DFT results

Calculations on Sn7S2Se2Te3 (R-3m) with PBEsol yield a unit cell volume (hexagonal axes, 42 atoms) of 1149 Å³ and a volume per atom of 27.37 Å³.